DFT results

When a tetragonal CdSnAs₂ (101)/chalcopyrite ZnSnSb₂ (101) junction is calculated with DFT-HSE06 (remark: not checked against measurements), the valence offset (film less substrate) is -0.56 eV and the conduction offset (film less substrate) is -0.73 eV. We ran r²SCAN+rVV10 with HSE06 band edges on a rhombohedral IrF₃ (101̄4)/C-type Lu₂O₃ (110) junction and found that its valence offset (film less substrate) is 1.10 eV and its conduction offset (film less substrate) is -1.39 eV. We ran r²SCAN+rVV10 with HSE06 band edges on P-3m1 MgBr2(0001) on I4/m Ga2Te5(100) and found that its valence offset (film less substrate) is -2.13 eV and its conduction offset (film less substrate) is 1.84 eV. When a cubic RbF (100)/orthorhombic Bi₂TeO₅ (100) junction is calculated with r²SCAN+rVV10 with HSE06 band edges, the valence offset (film less substrate) is -2.00 eV and the conduction offset (film less substrate) is 2.65 eV. We ran r²SCAN+rVV10 with HSE06 band edges on a TiO₂ (101) (P4₂/mnm)/brownmillerite-type Ca₂Al₂O₅ (010) junction and found that its valence offset (film less substrate) is -0.605 eV and its conduction offset (film less substrate) is -2.52 eV. We ran r²SCAN+rVV10 with HSE06 band edges on a tetragonal CdGeAs₂ (110)/chalcopyrite MgGeAs₂ (110) junction (remark: not checked against measurements) and found that its valence offset (film less substrate) is 0.38 eV and its conduction offset (film less substrate) is -0.68 eV. We ran r²SCAN+rVV10 with HSE06 band edges on a tetragonal ZrO₂ (001)/hexagonal MoTe₂ (0001) junction, fit 2 and found that its valence offset (film less substrate) is -3.69 eV and its conduction offset (film less substrate) is 0.790 eV. When a tetragonal SmSF (001)/hexagonal MoSe₂ (0001) junction is calculated with r²SCAN+rVV10 with HSE06 band edges (remark: 4f levels left out), the valence offset (film less substrate) is -1.63 eV and the conduction offset (film less substrate) is -0.994 eV.